{"compound": "Ba1 Cr2 O5 Pb1", "space_group": "P21/m, #11", "method": "r2SCAN+U", "calculated energy band gap [eV]": 1.54}
{"compound": "AgInBi", "space_group": "Immm", "system": "(001) surface, 11.7 Å film", "method": "DFT (PBEsol)", "remark": "doubtful", "density of states N(E) averaged over approximately EF ± 0.2 eV [states/eV per atom]": 0.581}
{"compound": "Cs2 Te3", "space_group": "Immm, #71", "method": "hybrid DFT (HSE06)", "E_form [eV per atom]": -0.83}
{"compound": "B2 Nb1", "space_group": "Pmmn, #59", "system": "using the WB2 cell parameters", "method": "r2SCAN+SOC", "density of states N(E) averaged over approximately EF ± 0.2 eV [states/eV per atom]": 0.565}
{"compound": "Al1 Ca1 Na1 O7 Si2", "space_group": "P21, #4", "method": "hybrid DFT (HSE06)", "calculated smallest direct gap [eV]": 6.74, "calculated band gap with SOC [eV]": 6.49}
{"compound": "Bi2 Sb3 Te1 Y6", "space_group": "C2/m, #12", "method": "r2SCAN+rVV10", "small-sphere absorption in water over the 400–700 nm range [μm²/μm³]": 11, "small-sphere absorption in water over the 700–1350 nm range [μm²/μm³]": 4.1}
{"compound": "film of Nb3Sn(100) on SiO2(001) [P41212]", "method": "r2SCAN+rVV10", "shortest nearest-neighbour distance across the interface [angstrom]": 1.98}
{"compound": "CuPd2PtO6", "space_group": "Cmmm", "method": "hybrid DFT (HSE06)", "highest Cu on-site moment magnitude within atom-centered spheres [μ_B]": 0.76, "highest O on-site moment magnitude within atom-centered spheres [μ_B]": 0.12}
{"compound": "C6H2Cl4InN2S4", "space_group": "Cmcm, #63", "method": "r2SCAN+rVV10", "nearest-neighbour bond length d(C–H) [angstrom]": 1.08, "shortest C–C distance [angstrom]": 1.39, "nearest-neighbour bond length d(N–S) [angstrom]": 1.63, "nearest-neighbour bond length d(In–Cl) [angstrom]": 2.44}
{"compound": "Mo1 Pt1 Ti3", "space_group": "Cmcm, #63", "method": "DFT (r2SCAN)", "small-sphere absorption in water over the 400–700 nm range [μm²/μm³]": 9.4, "small-sphere absorption in water over the 700–1350 nm range [μm²/μm³]": 2.9}
{"compound": "Fm-3m Pd(111) on R-3 ZnSnF6(01-12)", "method": "r2SCAN+rVV10 with HSE06 band edges", "remark": "this method failed a lab check: a barrier's change between two metals on one substrate", "φBn [eV]": 0.359, "φBp [eV]": 5.97}
{"compound": "HoB6O9(OH)3", "space_group": "R3c", "method": "hybrid DFT (HSE06)", "remark": "4f levels left out", "calculated energy band gap [eV]": 7.97}